Computed values

orthorhombic Ba3NiPd5 (Imm2); PBEsol; net magnetic moment 0.00 μB per formula unit